Calculated properties

Bi7Ti4TaO21 (C2) | r²SCAN + SOC | r2SCAN gap with the coupling 2.70 eV
monoclinic ordered AuSe<sub>0.5</sub>S<sub>0.5</sub> (#8) | r²SCAN + SOC | r2SCAN gap with the coupling 0.23 eV
Sr2MgSnS5 (Cmc21) | r²SCAN + SOC | r2SCAN gap with the coupling 0.99 eV
tetragonal zinc silicate (#121) | r²SCAN + SOC | r2SCAN gap with the coupling 3.29 eV; vs measured: Zn2SiO4 (willemite, R-3): band gap = 5.4 eV
orthorhombic ordered Ba<sub>1.5</sub>Sr<sub>0.5</sub>Ge (#72) | r²SCAN + SOC | r2SCAN gap with the coupling 0.08 eV
rhombohedral Ba1 I1 P1 Sr1 (#160) | r²SCAN + SOC | r2SCAN gap with the coupling 1.70 eV
monoclinic Au1 Cd2 Li3 O6 (#12) | r²SCAN + SOC | r2SCAN gap with the coupling 1.91 eV
monoclinic Br1 Cs1 H1 I1 (#6) | r²SCAN + SOC | r2SCAN gap with the coupling 4.38 eV
monoclinic B2 Ba2 Hg1 S6 (#12) | r²SCAN + SOC | r2SCAN gap with the coupling 0.61 eV
Li2PbCdF8 (Cmmm) | r²SCAN + SOC | r2SCAN gap with the coupling 2.67 eV
hexagonal Au1 Ir1 S2 (#194) | r²SCAN + SOC | r2SCAN gap with the coupling 1.29 eV
triclinic C<sub>11</sub>H<sub>14</sub>N<sub>4</sub>O<sub>9</sub>Zn (#2) | r²SCAN + SOC | r2SCAN gap with the coupling 2.90 eV
tetragonal Br4 Hf1 I2 K2 (#139) | r²SCAN + SOC | r2SCAN gap with the coupling 2.73 eV
MgMoO4·H2O (P-1) | r²SCAN + SOC | r2SCAN gap with the coupling 4.58 eV
triclinic Bi1 Cl14 Fr1 (#1) | r²SCAN + SOC | r2SCAN gap with the coupling 2.49 eV
Sr6PN2F3 (C2/m) | r²SCAN + SOC | r2SCAN gap with the coupling 1.45 eV